{"formula": "Sr2Pt3ZnGe4", "sg": "P-4m2, No. 115", "xc": "DFT-PBEsol", "cell volume [Å³]": 193.8, "number of atoms in the cell": 10, "volume per atom [Å³]": 19.38}
{"formula": "DyZr3N2", "sg": "P2/m", "xc": "DFT-r2SCAN", "cell volume (Z = 12) [Å³]": 1222}
{"formula": "Ti4Sb4TeSe3", "sg": "C2, No. 5", "xc": "DFT-r2SCAN", "cell volume [Å³]": 522.7, "number of formula units Z": 2}
{"formula": "Ti3Pt3Ge2Si", "sg": "C222", "xc": "DFT-PBE", "cell volume [Å³]": 634.7, "number of atoms in the cell": 36}
{"formula": "Zr2InTe4", "sg": "P2/m, No. 10", "xc": "DFT-PBEsol", "cell volume [Å³]": 222.3, "number of atoms in the cell": 7, "volume per atom [Å³]": 31.75}
{"formula": "SrAg3Ge", "sg": "I4mm, No. 107", "xc": "DFT-r2SCAN", "cell volume (Z = 2) [Å³]": 226.2}
{"formula": "Ti4CdC3", "sg": "P63/mmc, No. 194", "xc": "DFT-PBEsol", "cell volume (Z = 2) [Å³]": 196.1}
{"formula": "MgCu2SiTe3Se", "sg": "Cm", "xc": "PET-OMat-S (machine-learned potential)", "cell volume [Å³]": 428.2, "number of formula units Z": 2}